Calculated properties

Within r²SCAN, Al2Cu [C2/c] is found to have a cell volume (12 atoms) of 171.0 Å³.

PbCd4Te5 [Imm2] was studied in HSE06, where its cell volume equals 752.9 Å³ and its number of formula units Z equals 2.

C12H14Cl4N4O2Pt [P-1] was studied in r²SCAN+rVV10, where its cell volume equals 398.9 Å³, its number of formula units Z equals 1 and its volume per atom equals 10.78 Å³.

PaPuMoO6 [P-31c] was studied in r²SCAN, where its cell volume equals 257.8 Å³ and its number of formula units Z equals 2.